Simulation summary

| Formula | Space group | Method | Result |
|---|---|---|---|
| hexagonal CeCuCd | P-62m, no. 189 | r²SCAN | μ_Ce 1.04 Bohr magnetons |
| Bi4V2O11 | P21/c | r²SCAN | formation enthalpy -1.9 eV atom⁻¹ |